## Zn$_4$OF$_6$ in P6$_3$mc, No. 186
r2SCAN meta-GGA results
incompressibility: 132 GPa